## MgGe3Te4 in R3m
r²SCAN+rVV10 results
unit cell volume (hexagonal axes): 641.0 Å³
number of formula units Z: 3

## Zr8CuRuRh2 in I4/mmm
PET-MAD-S 1.6 (machine-learned potential) results
volume of the conventional unit cell: 465.0 Å³
number of atoms in the cell: 24

## beta-copper(II) pyrovanadate
DFT-PBEsol results
remark: not the ground state
cell volume (Z = 4): 583.8 Å³
volume per atom: 13.27 Å³

## Cd2Ti4N3 in P-6m2
DFT (r2SCAN) results
volume of the unit cell: 229.1 Å³
number of formula units Z: 2
volume per atom: 12.73 Å³

## BeHg4Te5 in I-4
PET-OMAD-S+D3(BJ) (machine-learned potential) results
unit cell volume: 606.2 Å³
number of formula units Z: 2
volume per atom: 30.31 Å³

## RuCu2 in Fm-3m
WC results
conventional cell volume (Z = 4): 180.6 Å³

## Cu3TaTe2Se2 in Cmm2
hybrid DFT (HSE06) results
unit cell volume (16 atoms): 409.1 Å³
volume per atom: 25.57 Å³

## BaHfPBi in R3m
PET-MAD-S 1.6 (machine-learned potential) results
cell volume V (hexagonal axes, Z = 3): 344.7 Å³